Calculated properties

## LaLuO$_3$ (lanthanum lutetium oxide) (Pmn2$_1$)
DFT (PBEsol) results
volume of the conventional unit cell (20 atoms): 272.7 Å³

## YGeRuO$_6$ (P$\bar{3}$1c)
DFT (r2SCAN) results
unit cell volume (18 atoms): 213.5 Å³
volume per atom: 11.86 Å³